Computed values

At the r²SCAN level, Ni₄Sn₃Sb₉ (space group Cm) shows an electronic density of states N(E_F) with SO coupling of 0.32 per eV per atom.
At the r²SCAN level, Hf₃Pd₁₂Ag (space group P4/mmm) shows an electronic density of states N(E_F) with SO coupling of 0.29 per eV per atom.
At the r2SCAN+rVV10 level, BiAs₂ (space group C2/m) shows an electronic density of states N(E_F) with SO coupling of 0.03 per eV per atom.
At the r2SCAN+rVV10 level, La3YBi3 (space group P213) shows an electronic density of states N(E_F) with SO coupling of 0.54 per eV per atom.
According to r²SCAN, CaAu2Zn3 (space group C2/m) has an electronic density of states N(E_F) with SO coupling of 0.30 per eV per atom.
At the r²SCAN level, Sr₂PdPtN₂ (space group Pmmm) shows an electronic density of states N(E_F) with SO coupling of 0.38 per eV per atom.
According to r²SCAN, Hf₅Ge₃P (space group P6₃/mcm) has an electronic density of states N(E_F) with SO coupling of 0.36 per eV per atom.
At the r²SCAN level, ScPdSn4 (space group I4/mcm) shows an electronic density of states N(E_F) with SO coupling of 0.40 per eV per atom.
According to r²SCAN, PtCu2Au (space group P4/mmm) has an electronic density of states N(E_F) with SO coupling of 0.34 per eV per atom.
At the r²SCAN level, Ca2AuZn5 (space group Cmcm) shows an electronic density of states N(E_F) with SO coupling of 0.42 per eV per atom.
According to r²SCAN, IrPd₂Pt (space group P4mm) has an electronic density of states N(E_F) with SO coupling of 1.54 per eV per atom.
According to r²SCAN, Heusler ScPt₂Al has an electronic density of states N(E_F) with SO coupling of 0.42 per eV per atom and a cohesive energy including spin-orbit coupling of 5.62 eV atom⁻¹.
According to r²SCAN, W₃Al (space group Cmmm) has an electronic density of states N(E_F) with SO coupling of 0.41 per eV per atom and a cohesive energy including spin-orbit coupling of 6.59 eV atom⁻¹.
At the r2SCAN+rVV10 level, Ag5Sn2Te7 (space group C2) shows an electronic density of states N(E_F) with SO coupling of 0.33 per eV per atom.
At the r²SCAN level, W₃MnB₃ (space group Cmcm) shows an electronic density of states N(E_F) with SO coupling of 0.41 per eV per atom and a cohesive energy including spin-orbit coupling of 6.74 eV atom⁻¹.
According to r²SCAN, Sc3Rh4Sn (space group R-3m) has an electronic density of states N(E_F) with SO coupling of 0.76 per eV per atom.
At the r2SCAN+rVV10 level, Ho6CoTe2 (space group P-62m) (remark: 4f levels left out) shows an electronic density of states N(E_F) with SO coupling of 0.77 per eV per atom.
At the r2SCAN+rVV10 level, LaYSb₂ (space group R3̄m) shows an electronic density of states N(E_F) with SO coupling of 0.11 per eV per atom.
According to r²SCAN, Zr₂Pt₄AlSi₃ (space group P4̄m2) has an electronic density of states N(E_F) with SO coupling of 0.24 per eV per atom and a cohesive energy including spin-orbit coupling of 5.95 eV atom⁻¹.
According to r²SCAN, Y7Ir2Te2 (space group Imm2) has an electronic density of states N(E_F) with SO coupling of 0.60 per eV per atom.
According to r²SCAN, Ta₅Nb₂W₅ (space group C2/m) has an electronic density of states N(E_F) with SO coupling of 0.82 per eV per atom and a cohesive energy including spin-orbit coupling of 7.41 eV atom⁻¹.
At the r²SCAN level, Y₃CrAl₃Sn₂ (space group P6̄2m) shows an electronic density of states N(E_F) with SO coupling of 0.24 per eV per atom.
According to r²SCAN, La₂Co₃IrP₄ (space group P4̄m2) has an electronic density of states N(E_F) with SO coupling of 0.47 per eV per atom and a cohesive energy including spin-orbit coupling of 5.14 eV atom⁻¹.
At the r2SCAN+rVV10 level, SnBi (space group I4̄m2) shows an electronic density of states N(E_F) with SO coupling of 0.48 per eV per atom.